Computed values

Cu$_{2}$Pd$_{7}$Sr$_{3}$ [R$\bar{3}$m], at 2.5 gigapascals | r2SCAN meta-GGA | density of states within about 0.4 eV of the Fermi level 0.371 states/eV per atom